DFT results

According to r2SCAN, hexagonal perovskite Ba5Nb4O15 has a thermal expansion contribution to the band gap temperature coefficient at 300 K of -0.04 meV/K, a zero-point lattice expansion (ZPLE) contribution to the band gap ZPR of -5 meV and a ΔEg(300 K) from thermal expansion (incl. zero-point) of -10 meV.
At the r2SCAN level, stannite AZTS shows a temperature derivative of the energy gap at 300 K of -0.03 meV/K, a zero-point renormalization of the band gap of -72 meV, a band gap renormalization at 300 K of -51 meV, an Eg(300 K) − Eg(0 K) of 21 meV and an orientationally averaged clamped-ion permittivity of 6.90.
At the r2SCAN level, ordered Mg0.5Zn0.5Se (space group #115) shows a phonon-induced slope of Eg(T) at 300 K without thermal expansion of -0.57 meV/K, a band gap ZPR at fixed lattice parameters of -99 meV and a fixed-lattice el-ph ΔEg(300 K) including ZPR of -224 meV.
According to r2SCAN, orthorhombic BaCu2Se2 has a phonon-induced slope of Eg(T) at 300 K without thermal expansion of 0.01 meV/K, a band gap ZPR at fixed lattice parameters of -35 meV and a fixed-lattice el-ph ΔEg(300 K) including ZPR of -26 meV.